First-principles data

r2SCAN+D3(BJ) run on AsSb5 (No. 8) finished: volume of the conventional unit cell (12 atoms) = 379.3 Å³
r2SCAN+D3(BJ) run on Pd10Sn2TeSe3 (No. 38) finished: volume of the conventional unit cell = 589.7 Å³, number of formula units Z = 2
TPSS run on Bi2SO6 (No. 64) finished: unit cell volume = 429.4 Å³, number of atoms in the cell = 36, volume per atom = 11.93 Å³
r2SCAN run on LaNiPN (No. 129) finished: volume of the unit cell (Z = 2) = 117.4 Å³